DFT results

crystal & space group & method & shear modulus [GPa] & Young's modulus [GPa] & Poisson ratio & density [g/cm³] & hydrostatic bulk modulus [GPa] & universal anisotropy index \\
\hline
GaCuZrGe & No. 129 & r²SCAN & 70.0 & 175 & 0.25 & 7.46 & 116 & 0.35 \\